Computed values

1. HfPt2Au, (110) film, about 12 Å thick: HSE vacuum work function 4.8 eV
2. La2RhPdGe4 in Amm2, (110) surface, 4.6 Å film: HSE vacuum work function 3.7 eV